DFT results

Crystal & Symmetry & Theory & Result \\
\hline
AgBi2Sb & #47 & LDA & volume of the conventional unit cell 110.4 Å³; number of formula units Z 1; volume per atom 27.61 Å³ \\
VHf7Si8 & #47 & PET-OMAD-S (machine-learned potential) & volume of the conventional unit cell (Z = 1) 266.6 Å³ \\
V6RuCo & Pm-3 & PBEsol & volume of the conventional unit cell 101.1 Å³; number of atoms in the cell 8 \\
Sc5Ag4Al & #123 & PBEsol & volume of the conventional unit cell 192.9 Å³; number of atoms in the cell 10 \\
CuBr3 & #12 & HSE06+D3(BJ) & volume of the conventional unit cell 394.5 Å³; number of atoms in the cell 16; volume per atom 24.65 Å³ \\
LuOBr & #129 & HSE06+D3(BJ) & volume of the conventional unit cell (Z = 2) 112.8 Å³ \\
Cs2ClBr & #123 & PBE & volume of the conventional unit cell 158.6 Å³; number of atoms in the cell 4 \\
Mg11HgAs8 & #5 & r2SCANh & volume of the conventional unit cell 1898 Å³; number of formula units Z 4; volume per atom 23.73 Å³ \\
zinc-blende TiC & #216 & PET-MAD-S 1.6+D3(BJ) (machine-learned potential) & volume of the conventional unit cell 103.6 Å³; number of formula units Z 4; volume per atom 12.95 Å³ \\
KMg2Au4 & #139 & PBE & volume of the conventional unit cell 296.5 Å³; number of atoms in the cell 14; volume per atom 21.18 Å³ \\
Pb4SnS5 & #12 & PBEsol & volume of the conventional unit cell 505.4 Å³; number of atoms in the cell 20 \\
scheelite-type EuWO4 & - & r2SCAN0 & volume of the conventional unit cell (Z = 4) 347.3 Å³ \\
CoPdPt2 & #123 & r2SCAN & volume of the conventional unit cell 57.60 Å³; number of atoms in the cell 4; volume per atom 14.40 Å³ \\
Al3AsSb2 & #186 & LDA & volume of the conventional unit cell 315.6 Å³; number of atoms in the cell 12 \\
K2PaNpTe4 & P2/m & r2SCAN+rVV10 & volume of the conventional unit cell (Z = 1) 288.2 Å³; volume per atom 36.03 Å³ \\
Cd3BeS4 & #215 & r2SCAN+rVV10 & volume of the conventional unit cell (8 atoms) 174.8 Å³ \\